According to r2SCAN, LiPdTe (F-43m) has a relative spread of the superconducting gap Δ_k across the Fermi surface in r2SCAN of 31 %, a r2SCAN superconducting coherence length in the clean limit of 427 nm, an intrinsic London penetration depth calculated with r²SCAN of 44 nm, a λ_ep⟨(ħω)²⟩ with the r²SCAN functional of 137 meV² and a logarithmically averaged phonon energy ħω_log of 10.6 meV.